Simulation summary

Within r²SCAN, iron silicide (Fe2Si3) in Pbcn, No. 60 is found to have a conduction-band effective mass of 2.30 mₑ.
Within N12-SX, InIrF6 in R-3 is found to have a conduction-band effective mass of 1.19 mₑ.
Within r2SCAN+rVV10, BaCaCdAs2 in Cmc21 is found to have a conduction-band effective mass of 0.36 mₑ.
Within DFT-LDA, LiAlC in P63/mmc is found to have a conduction-band effective mass of 0.32 mₑ.
Within r2SCAN+rVV10, Cs2Te2 in Pbam is found to have a conduction-band effective mass of 1.30 mₑ.
Within AM05, rubidium magnesium oxide (Rb2MgO2) in Ibam, No. 72 is found to have a conduction-band effective mass of 0.34 mₑ.
Al2BP2As in P3m1, No. 156 was studied in PBEsol+D3(BJ), where its conduction-band effective mass equals 0.34 mₑ.
Within r2SCAN+rVV10, C16H26NiO2S4 in P-1, No. 2 is found to have a conduction-band effective mass of 13.00 mₑ.
lithium cobalt tin oxide (Li2CoSnO4) in P2/m, No. 10 was studied in r2SCAN+U, where its conduction-band effective mass equals 0.47 mₑ.
rubidium palladium hafnium sulfide (Rb2Pd3HfS6) in Fmmm, No. 69 was studied in r²SCAN, where its conduction-band effective mass equals 0.89 mₑ.
ordered Ba0.8Ca0.2Te in R-3m, No. 166 was studied in r²SCAN, where its conduction-band effective mass equals 0.38 mₑ.
Within r²SCAN, sodium silver neptunium sulfide (Na3AgNp3S8) in R-3m, No. 166 is found to have a conduction-band effective mass of 14.00 mₑ.
hexagonal LiO in P63/mmc (-3% biaxial strain in the (10-10) plane) was studied in GGA-PBEsol, where its conduction-band effective mass equals 0.97 mₑ.
AlSiS in R-3m, No. 166 was studied in r2SCAN+rVV10, where its conduction-band effective mass equals 0.60 mₑ.
Ga4AlBN6 in P3m1, No. 156 was studied in MGGAC, where its conduction-band effective mass equals 0.25 mₑ.
Within r²SCAN, LiEuSiO4 in P21/c, No. 14 is found to have a conduction-band effective mass of 19.00 mₑ.
Within r2SCAN+rVV10, ordered Al2Se2.5S0.5 in P1, No. 1 is found to have a conduction-band effective mass of 0.25 mₑ.
Within r2SCAN+U, zinc manganese fluoride (ZnMn3F8) in C222, No. 21 is found to have a conduction-band effective mass of 0.57 mₑ.
Within HSE, alpha-cadmium diphosphide (biaxially strained by +2% in the (100) plane) is found to have a conduction-band effective mass of 0.52 mₑ.
carlinite (thallium(I) sulfide) was studied in r2SCAN+rVV10, where its conduction-band effective mass equals 0.63 mₑ.
KNbOBr2Cl2 in C2, No. 5 was studied in r2SCAN+rVV10, where its conduction-band effective mass equals 2.50 mₑ.
Within r2SCAN+rVV10, thallium cerium actinium selenide (Tl2CeAcSe4) in P2/m, No. 10 is found to have a conduction-band effective mass of 10.00 mₑ.
RbAg2SbSe4 in I-42m, No. 121 was studied in r2SCAN+rVV10, where its conduction-band effective mass equals 0.20 mₑ.
Within r2SCAN+U, KNi(SO4)F in Pna21, No. 33 is found to have a conduction-band effective mass of 2.90 mₑ.
copper metavanadate in P-1, No. 2 was studied in HISS, where its conduction-band effective mass equals 2.35 mₑ.
Within r²SCAN, potassium palladium carbide (K2PdC2) in P-3m1, No. 164 is found to have a conduction-band effective mass of 0.43 mₑ.
CsRbTeF6 in P3, No. 143 was studied in PBEsol+D3(BJ) (remark: doubtful), where its conduction-band effective mass equals 3.39 mₑ.
Within r²SCAN, Rb3Ag(PO4)2 in P-1 is found to have a conduction-band effective mass of 14.00 mₑ.
cadmium gallium chloride (CdGaCl4) in P-1, No. 2 was studied in r2SCAN+rVV10, where its conduction-band effective mass equals 0.76 mₑ.
Within GGA-PBEsol, lead magnesium selenide (Pb6MgSe7) in I4/mmm, No. 139 is found to have a conduction-band effective mass of 0.18 mₑ.
Within GGA-PBEsol, potassium lithium phosphide (KLi2P) in R-3m, No. 166 is found to have a conduction-band effective mass of 0.23 mₑ.
Within r2SCAN+rVV10, cadmium indium telluride in I-42m, No. 121 is found to have a conduction-band effective mass of 0.14 mₑ. When CdIn2Te4 (I-4) is measured, the electron mass is 0.15 m_e (approximate, nearly independent of composition across the CdIn2Se4-CdIn2Te4 alloys, thermoelectric power).